Si, doped with 10^20.3 cm⁻³ Ga, grown at 850 °C was studied in VASP (PBEsol with hybrid band edges), where its log₁₀ of the free-hole density n_h in cm⁻³ equals 20.29, its acceptor level E_A equals 0.0431 eV and its supersaturation Δμ equals 0.443 eV.
Within VASP (PBEsol), 33% GaSb-alloyed AlSb:Zn (N_Zn = 10^18.5 cm⁻³, T_growth = 520 °C, anion share = 0.6) is found to have a log₁₀ of the free-hole density n_h in cm⁻³ of 18.50, an acceptor level E_A of 0.0238 eV, a log10 of the compensating charge concentration in cm⁻³ of 12.9 and a supersaturation Δμ of -0.592 eV.
Within VASP (PBEsol with hybrid band edges), aluminum-doped 4H-SiC with a doping concentration of 10^17.75 cm⁻³, grown at 1550 °C, an anion share of 1 and a hydrogen pressure of 10^−1 bar (remark: hydrogen from H2 or its compound with the anion, whichever gives it the lower chemical potential) is found to have a log₁₀ of the free-hole density n_h in cm⁻³ of 15.72, a log10 of the compensating charge concentration in cm⁻³ of 13.29 and a supersaturation Δμ of -1.06 eV.
Within VASP (PBEsol with hybrid band edges), ZnTe incorporating 32% MgTe and 10^18 phosphorus atoms per cm³, grown at 750 °C with anion share 0.6 under a hydrogen pressure of 10^−1 bar and subsequently heat-treated at 450 °C is found to have a log₁₀ of the free-hole density n_h in cm⁻³ of 17.13 and a supersaturation Δμ of 0.0598 eV.
SnS, doped with 10^19.85 cm⁻³ Na, grown at 470 °C with anion share 0.5 was studied in our DFT code (r2SCAN), where its log₁₀ of the free-hole density n_h in cm⁻³ equals 19.90, its log10 of the compensating charge concentration in cm⁻³ equals 14.37, its log₁₀(solubility/cm⁻³) equals 20.41 and its supersaturation Δμ equals -0.214 eV.
Ge with 50% Si, doped with 10^19.8 cm⁻³ Ga, grown at 600 °C was studied in HSE (25% exact exchange in Si, 33% in Ge) defect energies with mass action, where its log₁₀ of the free-hole density n_h in cm⁻³ equals 19.80 and its supersaturation Δμ equals 0.0286 eV.
gallium-doped 4H-SiC with a doping concentration of 10^19.4 cm⁻³, grown at 1525 °C and anion share 1 was studied in VASP (PBEsol with hybrid band edges), where its log₁₀ of the free-hole density n_h in cm⁻³ equals 15.29 and its supersaturation Δμ equals 0.771 eV.
Within VASP (PBEsol with hybrid band edges), GaP grown in a hydrogen ambient (10^−2 bar, 1000 °C, anion share 0.6) with Zn at a doping level of 10^18.5 cm⁻³ and given a post-growth anneal at 500 °C is found to have a log₁₀ of the free-hole density n_h in cm⁻³ of 18.35, a log₁₀(solubility/cm⁻³) of 19.86 and a supersaturation Δμ of -0.560 eV.
Within VASP (PBEsol), BAs containing 10^19.25 Si atoms/cm³, grown at 850 °C and anion richness 1 (0 = anion-poor, 1 = anion-rich) is found to have a log₁₀ of the free-hole density n_h in cm⁻³ of 19.25, a log10 of the compensating charge concentration in cm⁻³ of 14.96 and a supersaturation Δμ of -0.105 eV.
aluminum-doped 4H-SiC with a doping concentration of 10^19.3 cm⁻³, grown at 2175 °C, an anion share of 1 and a hydrogen pressure of 10^−1 bar was studied in HSE06 defect energies in mass action (remark: hydrogen from H2 or its compound with the anion, whichever gives it the lower chemical potential), where its log₁₀ of the free-hole density n_h in cm⁻³ equals 18.10 and its supersaturation Δμ equals -0.876 eV.
GeSi:Cd (10% Si, N_Cd = 10^16.9 cm⁻³, T_growth = 650 °C) was studied in HSE (25% exact exchange in Si, 33% in Ge) defect energies in mass action, where its log₁₀ of the free-hole density n_h in cm⁻³ equals 16.83.
Within VASP (PBEsol), GaP, doped with 10^16.4 cm⁻³ Be, grown at 480 °C with anion share 0.8 and 10^−3.5 bar of hydrogen, annealed at 350 °C is found to have a log₁₀ of the free-hole density n_h in cm⁻³ of 16.39 and a supersaturation Δμ of -0.647 eV.
ZnSe containing 10^16.5 N atoms/cm³, grown at 900 °C and anion richness 1 (0 = anion-poor, 1 = anion-rich) was studied in VASP (PBEsol), where its log₁₀ of the free-hole density n_h in cm⁻³ equals 17.98, its acceptor level E_A equals 0.0820 eV, its log10 of the compensating charge concentration in cm⁻³ equals 15.42 and its supersaturation Δμ equals 0.660 eV.
GaSe, doped with 10^18.5 cm⁻³ Cd, grown at 900 °C with anion share 0.85 was studied in our DFT code (r2SCAN), where its log₁₀ of the free-hole density n_h in cm⁻³ equals 17.86, its log10 of the compensating charge concentration in cm⁻³ equals 15.24, its log₁₀(solubility/cm⁻³) equals 18.26 and its supersaturation Δμ equals 0.0963 eV.
WS2 with 10% WSe2, doped with 10^20.6 cm⁻³ Nb, grown at 1100 °C with anion share 0.6 was studied in VASP (PBEsol with hybrid band edges), where its log₁₀ of the free-hole density n_h in cm⁻³ equals 20.60, its log₁₀(solubility/cm⁻³) equals 20.43 and its supersaturation Δμ equals 0.118 eV.
Within VASP (PBEsol with hybrid band edges), GaAs grown in a hydrogen ambient (10^−1 bar, 1000 °C, anion share 0.77) with Zn at a doping level of 10^20.21 cm⁻³ and given a post-growth anneal at 475 °C is found to have a log₁₀ of the free-hole density n_h in cm⁻³ of 20.16, an acceptor level E_A of 0.0223 eV, a log10 of the compensating charge concentration in cm⁻³ of 19.15 and a supersaturation Δμ of -0.112 eV.
Within our DFT code (r2SCAN), Cu₂O containing 10^15 N atoms/cm³, grown at 1100 °C and anion richness 0 (0 = anion-poor, 1 = anion-rich) is found to have a log₁₀ of the free-hole density n_h in cm⁻³ of 20.52, an acceptor level E_A of 0.160 eV, a log10 of the compensating charge concentration in cm⁻³ of 17.31 and a supersaturation Δμ of -0.659 eV.
ZnTe, doped with 10^19.1 cm⁻³ P and 10^20.7 cm⁻³ S, grown at 1000 °C with anion share 1 was studied in VASP (PBEsol), where its log₁₀ of the free-hole density n_h in cm⁻³ equals 19.58, its acceptor level E_A equals 0.0447 eV, its log10 of the compensating charge concentration in cm⁻³ equals 15.18 and its supersaturation Δμ equals -0.0166 eV.
GaSb, doped with 10^20.37 cm⁻³ Zn, grown at 700 °C with anion share 0.6 and 10^−1 bar of hydrogen, annealed at 400 °C was studied in HSE (33% exact exchange) defect energies in mass action, where its log₁₀ of the free-hole density n_h in cm⁻³ equals 20.37 and its supersaturation Δμ equals -0.127 eV.
Within our DFT code (r2SCAN), CdTe containing 10^20.7 Ag atoms/cm³, grown at 300 °C and anion richness 1 (0 = anion-poor, 1 = anion-rich) is found to have a log₁₀ of the free-hole density n_h in cm⁻³ of 19.87, a log₁₀(solubility/cm⁻³) of 19.29 and a supersaturation Δμ of 0.180 eV.
Within HSE (25% exact exchange in Si, 33% in Ge) defect energies with mass action, gallium-doped germanium grown at 900 °C with a dopant concentration of 10^20.44 cm⁻³ is found to have a log₁₀ of the free-hole density n_h in cm⁻³ of 20.44.
InAs incorporating 47% GaAs and 10^17.9 zinc atoms per cm³, grown at 850 °C with anion share 0.6 under a hydrogen pressure of 10^−1 bar and subsequently heat-treated at 400 °C was studied in VASP (PBEsol with hybrid band edges), where its log₁₀ of the free-hole density n_h in cm⁻³ equals 17.83, its log10 of the compensating charge concentration in cm⁻³ equals 15.87 and its supersaturation Δμ equals -0.920 eV.
Within VASP (PBEsol with hybrid band edges), MoS₂ incorporating 50% WS₂ and 10^19.5 niobium atoms per cm³, grown at 925 °C with anion share 0.88 under a hydrogen pressure of 10^−3.5 bar and subsequently heat-treated at 425 °C (remark: hydrogen from H2 or its compound with the anion, whichever gives it the lower chemical potential) is found to have a log₁₀ of the free-hole density n_h in cm⁻³ of 18.29, a log₁₀(solubility/cm⁻³) of 20.45 and a supersaturation Δμ of -0.606 eV.
GaAs grown in a hydrogen ambient (10^−4 bar, 770 °C, anion share 0.37) with Mg at a doping level of 10^17.3 cm⁻³ and given a post-growth anneal at 600 °C was studied in VASP (PBEsol), where its log₁₀ of the free-hole density n_h in cm⁻³ equals 17.28, its log10 of the compensating charge concentration in cm⁻³ equals 12.45 and its supersaturation Δμ equals -0.605 eV.
Within HSE06 defect energies in mass action, Al/Ge co-doped 4H-SiC (N_Al = 10^20.5 cm⁻³, N_Ge = 10^19.8 cm⁻³, T_growth = 2200 °C, anion share = 0.9) is found to have a log₁₀ of the free-hole density n_h in cm⁻³ of 19.75, a log₁₀(solubility/cm⁻³) of 20.29 and a supersaturation Δμ of 0.219 eV.
Within VASP (PBEsol with hybrid band edges), SiGe:Ga (5% Ge, N_Ga = 10^18.5 cm⁻³, T_growth = 700 °C) is found to have a log₁₀ of the free-hole density n_h in cm⁻³ of 18.35, a log₁₀(solubility/cm⁻³) of 19.01 and a supersaturation Δμ of -0.195 eV.
Within VASP (PBEsol with hybrid band edges), germanium–silicon containing 35% silicon and 10^20.37 gallium atoms/cm³, annealed at 650 °C following growth at 850 °C in a hydrogen ambient of 10^−1.5 bar is found to have a log₁₀ of the free-hole density n_h in cm⁻³ of 20.37 and an acceptor level E_A of 0.0204 eV.
CuBr with 10% CuI, doped with 10^17.9 cm⁻³ Li, grown at 250 °C with anion share 0.95 was studied in VASP (PBEsol with hybrid band edges), where its log₁₀ of the free-hole density n_h in cm⁻³ equals 16.36, its acceptor level E_A equals 0.229 eV, its log10 of the compensating charge concentration in cm⁻³ equals 19.05 and its supersaturation Δμ equals -0.419 eV.
ZnTe, doped with 10^17.9 cm⁻³ P, grown at 1000 °C with anion share 0.3 was studied in VASP (PBEsol with hybrid band edges), where its log₁₀ of the free-hole density n_h in cm⁻³ equals 17.79, its acceptor level E_A equals 0.0447 eV and its supersaturation Δμ equals -0.716 eV.
WSe₂ containing 10^20.52 Ta atoms/cm³, grown at 1100 °C and anion richness 0.8 (0 = anion-poor, 1 = anion-rich) was studied in VASP (PBEsol with hybrid band edges), where its log₁₀ of the free-hole density n_h in cm⁻³ equals 20.52, its acceptor level E_A equals 0.158 eV and its supersaturation Δμ equals -0.0948 eV.
Within HSE (33% exact exchange) defect energies in mass action, SnO, doped with 10^18.85 cm⁻³ Na, grown at 450 °C with anion share 1 and 10^−2.5 bar of hydrogen, annealed at 275 °C (remark: hydrogen from H2 or its compound with the anion, whichever gives it the lower chemical potential) is found to have a log₁₀ of the free-hole density n_h in cm⁻³ of 18.72, a log10 of the compensating charge concentration in cm⁻³ of 12.84 and a supersaturation Δμ of -0.0457 eV.
Within our DFT code (r2SCAN), germanium–silicon containing 45% silicon and 10^20.55 gallium atoms/cm³, annealed at 300 °C following growth at 600 °C in a hydrogen ambient of 10^−1 bar is found to have a log₁₀ of the free-hole density n_h in cm⁻³ of 20.55 and a supersaturation Δμ of 0.0734 eV.